Formula  Space group  Method  Remark  Result
Hf-Fe-Ni compound Hf2FeNi6  No. 12  r2SCAN  another spin order may be lower  magnetic moment per formula unit 4.02 μB
Nb-Rh compound NbRh  No. 123  r2SCAN  -  net magnetic moment per formula unit 0.00 μB
NpCl6  R-3  r2SCAN+rVV10  -  total spin moment 0.00 μB/formula unit
BiBr2Cl  No. 12  HSE06+D3  -  magnetic moment 0.00 μB/formula unit
Ni(NH3)2Cl2  C2/m  r2SCAN+rVV10  -  total magnetic moment per formula unit 0.00 μB
Li2PuMo2O10  P-1  r2SCAN+U  -  magnetic moment 2.00 μB/formula unit
silver rhodium telluride AgRhTe2  No. 160  r2SCAN  -  magnetic moment per formula unit 0.00 μB
zinc indium nitride Zn2InN  No. 143  r2SCAN  -  net magnetic moment per formula unit 0.00 μB